Formula & Symmetry & Case & Functional & Result \\
\hline
silver gallium selenide (AgGa$_5$Se$_8$) & C2, no. 5 & - & r2SCAN meta-GGA & elastic constant C$_{11}$ 71.5 GPa; elastic constant C$_{12}$ 32.9 GPa; elastic constant C$_{13}$ 14.4 GPa; elastic constant C$_{22}$ 63.3 GPa; elastic constant C$_{23}$ 33.2 GPa; elastic constant C$_{33}$ 71.6 GPa \\
Nb$_4$Au intermetallic & Fmmm, no. 69 & uniaxial strain ∥ [001]: +2.4% & PET-OMAD-S (machine-learned potential) & strain energy per atom 3.391 meV per atom; σ$_{uniaxial}$ (tensile > 0) 2.606 GPa \\
BaSnTeO$_6$ & P$\bar{3}$1c, no. 163 & electron transport & HSE06 + spin-orbit coupling & S (600 K, doping 1e+18 cm⁻³) -482 μV/K; S (600 K, doping 1e+19 cm⁻³) -288 μV/K; S (600 K, doping 1e+20 cm⁻³) -120 μV/K \\
lithium thorium antimonide (Li$_2$ThSb$_2$) & P$\bar{3}$m1, no. 164 & - & r²SCAN+rVV10 & mean Bader basin volume V$_{Bader}$ of Li 4.1 Å³; mean Bader basin volume V$_{Bader}$ of Th 25.1 Å³; mean Bader basin volume V$_{Bader}$ of Sb 50.3 Å³ \\
low-temperature La$_2$WO$_6$ & - & T = 300 K & r2SCAN meta-GGA & lattice thermal conductivity along the a axis within a single 100 nm grain 0.91 W/m·K; intragranular κ$_{lat}$ along the b axis (grain size 100 nm) 0.73 W/m·K; lattice thermal conductivity along the c axis within a single 100 nm grain 0.86 W/m·K \\
scandium cobalt zinc silicide (Sc$_2$Co$_5$ZnSi$_2$) & P4/mbm, no. 127 & - & r2SCAN meta-GGA & heat of formation -0.37 eV atom⁻¹ \\
magnesium iridium silicide (Mg$_2$Ir$_2$Si) & P4/mbm, no. 127 & neutral Mg monovacancy (VMg), 40 atoms per supercell & r2SCAN meta-GGA & density of states within about 0.4 eV of the Fermi energy 0.330 states/eV per atom \\
BeCN$_2$ & I$\bar{4}$m2, no. 119 & - & r2SCAN meta-GGA & ρ 2.15 g/cm3; energy above the convex hull of competing phases 57 meV per atom; cohesive energy (E$_{coh}$) 5.78 eV atom⁻¹ \\